DFT results

SCAN+rVV10 gives Mo₆PtAg (Pm3̄) a volume of the unit cell (Z = 1) of 123.0 Å³.
r2SCAN+rVV10 gives Cs₂ZnH₄ (P3̄m1) a volume of the unit cell (14 atoms) of 311.5 Å³.
GFN1-xTB (tight binding) gives lead selenide (PbSe) (P6₃/mmc) a volume of the unit cell (4 atoms) of 104.8 Å³.
GFN1-xTB (tight binding) gives gallium arsenide (GaAs) (P4₂/mnm) a volume of the unit cell (Z = 4) of 203.0 Å³.
EAM (force field) predicts that Fe₂Co₃Ni₂ (C2/m) has a volume of the unit cell (14 atoms) of 156.7 Å³ and a volume per atom of 11.19 Å³.
GFN1-xTB (tight binding) predicts that GaAlP₂ (Ima2) has a volume of the unit cell of 701.5 Å³ and a number of formula units Z of 8.
GGA-PBEsol gives antifluorite Mg2Ge (Fm-3m) a volume of the unit cell (12 atoms) of 257.5 Å³.
PET-MAD-S 1.6 (machine-learned potential) gives NaLiHgF6 (P312) a volume of the unit cell (Z = 1) of 120.1 Å³.
r²SCAN gives VCr₃Mo₂Ge₂ (C2) a volume of the unit cell (Z = 2) of 210.0 Å³.
r²SCAN gives Zr2Rh3Al9 (C2/c) a volume of the unit cell (56 atoms) of 878.6 Å³ and a volume per atom of 15.69 Å³.
r²SCAN gives Na₂SnZrTe₄ (P2/m) a volume of the unit cell (8 atoms) of 246.1 Å³ and a volume per atom of 30.76 Å³.
HSE06+D3 gives GaB₃₁N₃₂ (Imm2) a volume of the unit cell (Z = 2) of 1147 Å³.